Formula, Space group, Method, Remark, Total magnetic moment [μB/formula unit]
RhPb, P63/mmc, r²SCAN, -, 0.00
Cr5B2Si, I4/mcm, GGA-PBE, -, 0.00
BCl₂CsO₃Zn₂, R32, HSE, -, 0.00
Mn5O9, P2/m, r2SCAN+U, -, 0.00
Co₃Sn₄, R-3m, PBEsol+SOC, other calculations of this phase find no net moment, 1.41
CsRbCr2F10, P21, PBE+U, another spin order may be lower, 4.00
Co₂O₆SrTh, P1, r²SCAN, -, 4.0
Hf₂Zn, I4/mmm, r²SCAN, -, 0.00
TlGd7Mo12O48, Cm, r²SCAN, the magnetic order is undecided, 7.00
EuIO, P4/nmm, r2SCAN+rVV10, -, 6.0
AlCu₂GaO₄, P-3m1, HSE, -, 0.00
BrCl₃Cu₃Li, R3m, r2SCAN+rVV10, -, 0.00
MnPtO4, Fdd2, BEEF-vdW, -, 0.00
Fe3Sn, Fm-3m, GGA-PBEsol, -, 6.19
MnGa4, Im-3m, MVS, not the ground state, 0.83
Cl₄Cs₂IrO₂, I4/mmm, r2SCAN+rVV10, -, 1.00